Simulation summary

FeIn2TeSe3 in P1, triclinic by r2SCAN+rVV10 -> calculated minimum direct band gap 0.81 eV, calculated band gap with SOC 0.54 eV
CO2 in C2221 by N12-SX -> calculated E_gap 9.41 eV